Calculated properties

* Tl$_3$Lu$_5$ (P6$_3$/mcm): r2SCAN DOS at the Fermi level (SOC included) 0.91 per eV per atom
* SnZn$_4$Mg (F$\bar{4}$3m): r2SCAN DOS at the Fermi level (SOC included) 0.32 per eV per atom
* TlPdSm (P$\bar{6}$2m): r2SCAN DOS at the Fermi level (SOC included) 0.70 per eV per atom
* IrGa3 (Imm2): r2SCAN DOS at the Fermi level (SOC included) 0.10 per eV per atom
* Ni2IrGe (P4/mmm): r2SCAN DOS at the Fermi level (SOC included) 0.47 per eV per atom
* Am$_2$O$_2$At (C2/m): r2SCAN DOS at the Fermi level (SOC included) 0.94 per eV per atom
* HgPdPr (P$\bar{6}$2m): r2SCAN DOS at the Fermi level (SOC included) 0.66 per eV per atom
* Sc3MgPt2 (P4/mmm): r2SCAN DOS at the Fermi level (SOC included) 0.55 per eV per atom, atomisation energy per atom including spin-orbit effects 4.90 eV per atom